Simulation summary

Formula & Symmetry & Method & Result \\
\hline
Sr$_3$MnN$_3$ & #63 & r2SCAN meta-GGA & d$_{NN}$(Mn–N) 1.78 Å; d$_{NN}$(Sr–N) 2.54 Å \\
CaSn$_2$N$_2$ & #166 & r²SCAN+rVV10 & d$_{NN}$(Sn–N) 2.29 Å; d$_{NN}$(Ca–N) 2.46 Å \\
ZrMn$_2$Si$_2$ & #139 & r2SCAN meta-GGA & distance between nearest silicon atoms 2.33 Å; d$_{NN}$(Mn–Si) 2.36 Å; d$_{NN}$(Zr–Si) 2.88 Å \\
Pt4Cd3Al & P4/mmm & r2SCAN meta-GGA & d$_{NN}$(Pt–Al) 2.60 Å; d$_{NN}$(Pt–Cd) 2.85 Å \\